Simulation summary

1. Nb2V3Si (space group P6_3/mmc, no. 194): r2SCAN meta-GGA principal EFG component Vzz at the Nb site -3.44 ×10²¹ V/m², EFG asymmetry parameter η at the Nb site 0.00, absolute value of eQV_zz/h at the niobium nucleus 26.6 MHz, frequency of the uppermost Nb NQR line 4.44 MHz, principal EFG component Vzz at the V site -0.90 ×10²¹ V/m², EFG asymmetry parameter η at the V site 0.30